compound & space group & functional & Ni-site Vzz [×10²¹ V/m²] & Ni quadrupolar asymmetry parameter ηQ & magnitude of e²qQ/h at the Ni site [MHz] & highest NQR transition frequency for Ni [MHz] \\
\hline
I6 Ni1 Pd2 & C2/m & r2SCAN+U+rVV10 & 10.1 & 0.07 & 39.7 & 19.9 \\